First-principles data

We ran HSE06 on rhombohedral Si<sub>4</sub>As<sub>7</sub>N in R3 and found that its volume of the conventional unit cell (hexagonal axes, Z = 3) is 600.2 Å³.
When orthorhombic niobium triselenide in Cmcm is calculated with r2SCAN+rVV10, the volume of the conventional unit cell is 345.4 Å³, the number of formula units Z is 4 and the volume per atom is 21.59 Å³.
We ran PBEsol on CN in Pnnm and found that its volume of the conventional unit cell (8 atoms) is 49.09 Å³.
When triclinic MgCdGe<sub>2</sub>P<sub>3</sub>As in P1 is calculated with r2SCAN, the volume of the conventional unit cell (8 atoms) is 183.0 Å³.